Calculated properties

Formula  Symmetry  Case  Method  Formation energy in BEEF-vdW [eV per atom]  Spread of the formation energy over BEEF-vdW's ensemble [eV per atom]  Spread of the energy above the mixture of its competing phases [meV per atom]  Share of the ensemble in which it lies below the mixture of its competing phases [%]
NiB3  Pm-3  compare: mixture  BEEF-vdW  -0.064  0.040  8  0.00